When TaNbGa2 in Pmc21 is calculated with r²SCAN, the shear modulus is 95.2 GPa, the Young's modulus is 242 GPa, the Poisson ratio is 0.27, the density is 10.5 g/cm³, the hydrostatic bulk modulus is 177 GPa and the universal anisotropy index is 0.67.
When hexagonal close-packed lutetium is calculated with r²SCANh, the spin moment of Lu is 0.37 μB.
When CaPt7Sb2P2 in I4/mmm is calculated with r²SCAN, the field gradient Vzz (Ca) is -0.89 ×10²¹ V/m², the field gradient's asymmetry (Ca) is 0.00, the quadrupole coupling size (Ca) is 0.876 MHz, the highest NQR line (Ca) is 0.188 MHz, the field gradient Vzz (Sb) is -13.1 ×10²¹ V/m² and the field gradient's asymmetry (Sb) is 0.00.
When RbNa$_2$SbO$_4$ in #121 ((001) biaxial strain, ε = +3%) is calculated with r²SCAN, the static dielectric constant is 6.7.
When La2AcHg in P4/mmm is calculated with r²SCAN, the calculated band gap is 0.00 eV.
We ran r²SCAN + SOC on KPaTiO5 in C2/c and found that its valence spin splitting is 0.00 meV, its valence spin splitting coefficient α is 0.00 eV Å, its conduction spin splitting is 0.00 meV and its conduction spin splitting coefficient α is 0.00 eV Å.
We ran r²SCAN+rVV10 on Hg$_3$GaI in #1 and found that its calculated band gap with spin-orbit coupling is 0.00 eV.
When YCu$_6$O$_8$ in #225 is calculated with r²SCAN+U, the net moment per magnetic atom with spins free to turn is 0.17 μB.